According to r2SCAN with HSE06 band edges, a PtSi contact to In2AsP(001) (remark: this method failed a lab check: a barrier's change between two contacts on one III–V crystal; this method failed a lab check: a barrier's change between two nitrides or other such compounds on Si or Ge) has an electron barrier of 0.0601 eV and a hole barrier of 0.691 eV.
At the r2SCAN with HSE06 band edges level, a ZrW2 contact to 4H-SiC(000-1) (remark: this method failed its lab check) shows an electron barrier of 1.51 eV and a hole barrier of 1.63 eV.
At the r2SCAN with HSE06 band edges level, a RuAl contact to Ge(100) (remark: this method failed its lab check) shows an electron barrier of 0.64 eV and a hole barrier of 0.01 eV.
According to r2SCAN with HSE06 band edges, an Au contact to BP(110) (remark: this method failed a lab check: a barrier's change between two contacts on one III–V crystal; this method failed a lab check: a barrier's change between two nitrides or other such compounds on Si or Ge) has an electron barrier of 1.14 eV and a hole barrier of 0.803 eV. In experiments on Au on BP, the Schottky barrier for holes is 0.87 eV (300 K, p-type, atomically clean surface, photoresponse).
At the r2SCAN+rVV10 with HSE06 band edges level, C2/m TaSb2(20-1) on P63/mmc BN(0001) (remark: this method failed a lab check: a barrier's change between two metals on one substrate) shows an electron barrier of 3.54 eV and a hole barrier of 1.98 eV.
According to r2SCAN+rVV10 with HSE06 band edges, Im-3m W(110) on Fm-3m HfO2(111) (remark: this method failed a lab check: a barrier's change between two metals on one substrate) has an electron barrier of 1.48 eV and a hole barrier of 3.95 eV.
According to r2SCAN with HSE06 band edges, an IrSn2 contact to AlGaN2(000-1) (remark: this method failed its lab check) has an electron barrier of 3.04 eV and a hole barrier of 1.15 eV.
At the r2SCAN+rVV10 with HSE06 band edges level, Cmcm TiSi2(010) on R-3c Fe2O3(10-11) (remark: this method failed a lab check: a barrier's change between two metals on one substrate) shows an electron barrier of 1.15 eV and a hole barrier of 2.29 eV.